Simulation summary

DFT (r2SCAN) gives Fe14CoCd [Cmmm] (-1.2% biaxial strain in the (001) plane) (remark: doubtful) a ΔE vs. the undeformed cell of 4.095 meV atom⁻¹.

Stillinger-Weber (force field) gives Hg₅CdTe₆ [P3m1] (+0.8% strain applied along the [0001] axis) a ΔE vs. the undeformed cell of 0.326 meV atom⁻¹ and an applied uniaxial stress (σ > 0 for tension) of 0.409 GPa.

r²SCAN+D3(BJ) predicts that orthorhombic perovskite strontium zirconate [Pnma] (+2.25% shear, axes [010] and [100]) has a ΔE vs. the undeformed cell of 2.069 meV atom⁻¹ and a shearing stress (τ) of 2.140 GPa.

PET-OMAD-S (machine-learned potential) predicts that copper germanate (CuGeO₃) [P2₁/c] ((001) in-plane biaxial strain of +1.5%) has a ΔE vs. the undeformed cell of 3.120 meV atom⁻¹ and a half-trace of the in-plane stress tensor (compression negative) of 3.123 GPa.

PET-OMat-S (machine-learned potential) gives La2Rh3Ge [R-3m] (-4.5% biaxial strain in the (0001) plane) a ΔE vs. the undeformed cell of 44.12 meV atom⁻¹ and a half-trace of the in-plane stress tensor (compression negative) of -9.038 GPa.

DFT (r2SCAN) gives Hg₃MgS₂Se₂ [R3m] ((0001) biaxial strain, ε∥ = +2%, ε⊥ = 0) a ΔE vs. the undeformed cell of 7.838 meV atom⁻¹ and a half-trace of the in-plane stress tensor (compression negative) of 2.277 GPa.

r²SCAN+D3(BJ) gives Sb₂Se₂Te [R-3m] (+2% strain applied along the [11-20] axis) a ΔE vs. the undeformed cell of 2.154 meV atom⁻¹ and an applied uniaxial stress (σ > 0 for tension) of 1.190 GPa.

MACE-MPA-0 (machine-learned potential) predicts that Ga₄B₂As₃Sb₃ [P3m1] ((0001) in-plane biaxial strain of +0.5%) has a ΔE vs. the undeformed cell of 0.325 meV atom⁻¹ and a half-trace of the in-plane stress tensor (compression negative) of 0.458 GPa.